{"compound": "K3Os(SO2)(CN)4·H2O", "space_group": "P-1, triclinic", "system": "(001) surface plane, H (out of NH) termination above H, O, 2 K, 2 N, O, 2 C, N (out of NH) and S, from the bulk band edges", "method": "r2SCAN+rVV10", "surface ionization energy [eV]": 4.92}
{"compound": "BiScSe3", "space_group": "R3m", "method": "r2SCAN", "remark": "signs depend on the cell's orientation", "second-harmonic coefficient (d33) [pm/V]": -136, "second-harmonic coefficient (d22) [pm/V]": 66.5, "second-harmonic coefficient (d31) [pm/V]": 26.2}
{"compound": "CaTa2O(P4O13)(P2O7)", "space_group": "C2/m, monoclinic", "system": "interstitial calcium (Ca_i)", "method": "r2SCAN with HSE06 band edges", "remark": "further charges may be stable", "zero phonon line (hole capture at charge +1) [eV]": 3.57, "relaxation energy (hole capture at charge +1) [eV]": 0.94, "mean phonon energy (hole capture at charge +1) [meV]": 129, "classical barrier to nonradiative capture (hole capture at charge +1) [eV]": 1.84, "emission peak if radiative (hole capture at charge +1) [eV]": 2.63, "emission width at 300 K (hole capture at charge +1) [eV]": 0.82}
{"compound": "β-Al0.25In0.25Ga1.5O3/β-Al0.25Ga1.75O3 heterojunction (substrate: β-In0.25Ga1.75O3(010))", "method": "a dielectric-dependent hybrid+SOC", "remark": "this method failed a lab check: barrier for holes", "hole barrier from the first layer into the second [eV]": -0.0534}